First-principles data

MgTi3N [Pm-3m] was studied in r2SCAN meta-GGA, where its stiffness coefficient c11 equals 256 GPa, its stiffness coefficient c12 equals 95.5 GPa and its stiffness coefficient c44 equals 89.4 GPa. L21 Ru2ZrSn was studied in r2SCAN meta-GGA, where its stiffness coefficient c11 equals 365 GPa, its stiffness coefficient c12 equals 131 GPa and its stiffness coefficient c44 equals 113 GPa. CuSb6O8(SO4)2 [P-1] was studied in r²SCAN+rVV10, where its stiffness coefficient c11 equals 73.9 GPa, its stiffness coefficient c12 equals 39.0 GPa, its stiffness coefficient c13 equals 18.8 GPa, its stiffness coefficient c22 equals 91.4 GPa, its stiffness coefficient c23 equals 29.9 GPa and its stiffness coefficient c33 equals 74.7 GPa. monoclinic hafnium nickel palladium arsenide (Hf3Ni3PdAs4) [Pm, No. 6] was studied in r2SCAN meta-GGA, where its stiffness coefficient c46 equals 0.3 GPa. Within r2SCAN meta-GGA, orthorhombic Rh-In-Sn compound Rh2InSn2 [Pmmn, No. 59] is found to have a stiffness coefficient c11 of 184 GPa, a stiffness coefficient c12 of 94.9 GPa, a stiffness coefficient c13 of 103 GPa, a stiffness coefficient c22 of 182 GPa, a stiffness coefficient c23 of 96.7 GPa and a stiffness coefficient c33 of 179 GPa. Within r2SCAN meta-GGA, Ti2FePdSb2 [I-42d] is found to have a stiffness coefficient c11 of 186 GPa, a stiffness coefficient c12 of 72.4 GPa, a stiffness coefficient c13 of 62.5 GPa, a stiffness coefficient c33 of 188 GPa, a stiffness coefficient c44 of 64.8 GPa and a stiffness coefficient c66 of 58.0 GPa. monoclinic ordered Sn0.5Si0.5PO4 [C2/m, No. 12] was studied in r2SCAN meta-GGA, where its stiffness coefficient c11 equals 159 GPa, its stiffness coefficient c12 equals 89.4 GPa, its stiffness coefficient c13 equals 38.7 GPa, its stiffness coefficient c22 equals 326 GPa, its stiffness coefficient c23 equals 57.2 GPa and its stiffness coefficient c33 equals 142 GPa. monoclinic calcium tungsten oxide (CaWO4) [P2/c, No. 13] was studied in r2SCAN meta-GGA, where its stiffness coefficient c46 equals -26.0 GPa. Within r²SCAN+rVV10, C22H23ClN2O3 [P1] is found to have a stiffness coefficient c11 of 22.0 GPa, a stiffness coefficient c12 of 4.2 GPa, a stiffness coefficient c13 of 7.4 GPa, a stiffness coefficient c22 of 24.8 GPa, a stiffness coefficient c23 of 9.4 GPa and a stiffness coefficient c33 of 25.6 GPa. Within r2SCAN meta-GGA, monoclinic Ba2SiS8O28 [P2_1/c, No. 14] is found to have a stiffness coefficient c46 of -0.1 GPa. orthorhombic lanthanum rhodium boride (La2RhB10) [Pbam, No. 55] was studied in r2SCAN meta-GGA, where its stiffness coefficient c44 equals 119 GPa, its stiffness coefficient c55 equals 119 GPa and its stiffness coefficient c66 equals 198 GPa. Within r2SCAN meta-GGA, rhombohedral calcium iridium fluoride (CaIrF6) [R-3, No. 148] is found to have a stiffness coefficient c11 of 25.2 GPa, a stiffness coefficient c12 of -0.8 GPa, a stiffness coefficient c13 of 15.7 GPa, a stiffness coefficient c33 of 46.3 GPa, a stiffness coefficient c44 of 26.2 GPa and a stiffness coefficient c14 of -12.9 GPa. Within r2SCAN meta-GGA, orthorhombic Sc-Mg-Pt compound Sc2MgPt2 [Immm, No. 71] is found to have a stiffness coefficient c44 of 25.8 GPa, a stiffness coefficient c55 of 25.2 GPa and a stiffness coefficient c66 of 43.6 GPa. Within r²SCAN+rVV10, triclinic C14H20CoN10O8 [P-1, No. 2] is found to have a stiffness coefficient c24 of -3.8 GPa, a stiffness coefficient c25 of 2.3 GPa, a stiffness coefficient c26 of 0.4 GPa, a stiffness coefficient c34 of -10.6 GPa, a stiffness coefficient c35 of 5.8 GPa and a stiffness coefficient c36 of -1.6 GPa. Ba3Mn3N5 [P-1] was studied in r2SCAN meta-GGA, where its stiffness coefficient c11 equals 106 GPa, its stiffness coefficient c12 equals 44.4 GPa, its stiffness coefficient c13 equals 55.5 GPa, its stiffness coefficient c22 equals 129 GPa, its stiffness coefficient c23 equals 62.3 GPa and its stiffness coefficient c33 equals 138 GPa. Ca5Mg4 [C2/m] was studied in r2SCAN meta-GGA, where its stiffness coefficient c44 equals 18.0 GPa, its stiffness coefficient c55 equals 15.9 GPa, its stiffness coefficient c66 equals 3.8 GPa, its stiffness coefficient c15 equals -5.3 GPa, its stiffness coefficient c25 equals -3.6 GPa and its stiffness coefficient c35 equals 9.7 GPa. Within r2SCAN meta-GGA, orthorhombic holmium nickel germanide (HoNiGe3) [Cmmm, No. 65] is found to have a stiffness coefficient c11 of 195 GPa, a stiffness coefficient c12 of 71.2 GPa, a stiffness coefficient c13 of 50.5 GPa, a stiffness coefficient c22 of 265 GPa, a stiffness coefficient c23 of 52.6 GPa and a stiffness coefficient c33 of 187 GPa. orthorhombic Cu-Ag compound Cu7Ag [Pmmm, No. 47] was studied in r2SCAN meta-GGA, where its stiffness coefficient c44 equals 90.4 GPa, its stiffness coefficient c55 equals 37.4 GPa and its stiffness coefficient c66 equals 89.2 GPa. triclinic C20H36NiS8 [P-1, No. 2] was studied in r²SCAN+rVV10, where its stiffness coefficient c24 equals 0.0 GPa, its stiffness coefficient c25 equals 0.0 GPa, its stiffness coefficient c26 equals 4.5 GPa, its stiffness coefficient c34 equals 1.1 GPa, its stiffness coefficient c35 equals 4.6 GPa and its stiffness coefficient c36 equals -0.8 GPa. Within r²SCAN+rVV10, triclinic C10H16O4 [P-1, No. 2] is found to have a stiffness coefficient c45 of 1.6 GPa, a stiffness coefficient c46 of -1.0 GPa and a stiffness coefficient c56 of 2.1 GPa. Within r2SCAN meta-GGA, Hf2Se3 [R-3] is found to have a stiffness coefficient c11 of 127 GPa, a stiffness coefficient c12 of 33.9 GPa, a stiffness coefficient c13 of 56.2 GPa, a stiffness coefficient c33 of 124 GPa, a stiffness coefficient c44 of 59.3 GPa and a stiffness coefficient c14 of 0.1 GPa. Within r2SCAN meta-GGA, Ba2Zn4SnSi3 [P4mm] is found to have a stiffness coefficient c11 of 107 GPa, a stiffness coefficient c12 of 33.3 GPa, a stiffness coefficient c13 of 40.1 GPa, a stiffness coefficient c33 of 107 GPa, a stiffness coefficient c44 of 46.6 GPa and a stiffness coefficient c66 of 43.9 GPa. Within r2SCAN meta-GGA, BaS3O9 [P21] is found to have a stiffness coefficient c11 of 46.5 GPa, a stiffness coefficient c12 of 16.6 GPa, a stiffness coefficient c13 of 23.0 GPa, a stiffness coefficient c22 of 48.2 GPa, a stiffness coefficient c23 of 16.5 GPa and a stiffness coefficient c33 of 39.8 GPa. triclinic C20H16N2O2 [P-1, No. 2] was studied in r²SCAN+rVV10, where its stiffness coefficient c44 equals 12.2 GPa, its stiffness coefficient c55 equals 17.7 GPa, its stiffness coefficient c66 equals 11.9 GPa, its stiffness coefficient c14 equals -6.3 GPa, its stiffness coefficient c15 equals 11.1 GPa and its stiffness coefficient c16 equals -7.5 GPa.